First-principles data

Formula	Space group	Functional	Result
YSc3Rh4	R-3m	DFT-r2SCAN	distance to the convex hull 26 meV/atom; cohesion energy 5.74 eV/atom; total DOS at the Fermi energy 0.32 per eV per atom; bare electronic specific heat coefficient γ 6.00 mJ/(mol K²); mass per unit volume 7.58 g/cc
V6IrSi	Pm-3	DFT-r2SCAN	distance to the convex hull 19 meV/atom; cohesion energy 5.49 eV/atom; total DOS at the Fermi energy 1.04 per eV per atom; bare electronic specific heat coefficient γ 19.68 mJ/(mol K²); mass per unit volume 8.31 g/cc; energy of formation including the spin-orbit interaction -0.524 eV/atom
YPuAs2	R-3m	DFT-r2SCAN	distance to the convex hull 3 meV/atom; cohesion energy 4.90 eV/atom; total DOS at the Fermi energy 0.09 per eV per atom; bare electronic specific heat coefficient γ 0.84 mJ/(mol K²); mass per unit volume 7.84 g/cc; energy of formation including the spin-orbit interaction -1.616 eV/atom
MgIrAl2	Cmcm	DFT-r2SCAN	distance to the convex hull 58 meV/atom; cohesion energy 4.63 eV/atom; total DOS at the Fermi energy 0.36 per eV per atom; bare electronic specific heat coefficient γ 3.44 mJ/(mol K²); mass per unit volume 6.62 g/cc; energy of formation including the spin-orbit interaction -0.617 eV/atom
LaYMo2Si2C	Cm	DFT-r2SCAN	distance to the convex hull 16 meV/atom; cohesion energy 5.78 eV/atom; total DOS at the Fermi energy 0.22 per eV per atom; bare electronic specific heat coefficient γ 3.64 mJ/(mol K²); mass per unit volume 6.24 g/cc
BaIrZn2Ga	P4/mmm	DFT-r2SCAN	distance to the convex hull 0.0 meV/atom; cohesion energy 3.51 eV/atom; total DOS at the Fermi energy 0.28 per eV per atom; bare electronic specific heat coefficient γ 3.30 mJ/(mol K²); mass per unit volume 7.66 g/cc; energy of formation including the spin-orbit interaction -0.517 eV/atom
SrIrSn2	P21/m	DFT-r2SCAN	distance to the convex hull 0.0 meV/atom; cohesion energy 4.46 eV/atom; total DOS at the Fermi energy 0.49 per eV per atom; bare electronic specific heat coefficient γ 4.60 mJ/(mol K²); mass per unit volume 8.29 g/cc; energy of formation including the spin-orbit interaction -0.591 eV/atom
Ca3Zn2Ga4	C2/m	DFT-r2SCAN	distance to the convex hull 17 meV/atom; cohesion energy 2.79 eV/atom; total DOS at the Fermi energy 0.32 per eV per atom; bare electronic specific heat coefficient γ 6.84 mJ/(mol K²); mass per unit volume 4.56 g/cc
ZnGa3Al4	Imm2	DFT-r2SCAN	distance to the convex hull 103 meV/atom; cohesion energy 2.94 eV/atom; total DOS at the Fermi energy 0.33 per eV per atom; bare electronic specific heat coefficient γ 6.16 mJ/(mol K²); mass per unit volume 4.65 g/cc
Cs3Cr2Cl7	I4/mmm	r²SCAN+U+rVV10	distance to the convex hull 20 meV/atom; total DOS at the Fermi energy 0.21 per eV per atom; bare electronic specific heat coefficient γ 6.0 mJ/(mol K²); mass per unit volume 3.68 g/cc
Co2ZnGe	Fm-3m	DFT-r2SCAN	distance to the convex hull 41 meV/atom; cohesion energy 3.73 eV/atom; total DOS at the Fermi energy 0.34 per eV per atom; bare electronic specific heat coefficient γ 3.20 mJ/(mol K²); mass per unit volume 9.22 g/cc
Li2BiMnS4	P2/m	DFT-r2SCAN	distance to the convex hull 73 meV/atom; cohesion energy 3.49 eV/atom; total DOS at the Fermi energy 0.34 per eV per atom; bare electronic specific heat coefficient γ 6.40 mJ/(mol K²); mass per unit volume 4.43 g/cc; energy of formation including the spin-orbit interaction -0.889 eV/atom